Calculated properties

## Ba3Zr2O7 in I4/mmm
an independent-particle absorption spectrum (r2SCAN, shifted to HSE06's gap) results
birefringence Δn at 589 nm: 0.033
optical constant n at 589 nm: 2.04
calculated absorption onset offset E$_{onset}$ − E$_{g}$: 0.50 eV

## YSBr in Pmmn
an independent-particle absorption spectrum (r2SCAN, shifted to HSE06's gap) results
birefringence Δn at 589 nm: 0.139
optical constant n at 589 nm: 2.12
calculated absorption onset offset E$_{onset}$ − E$_{g}$: 0.33 eV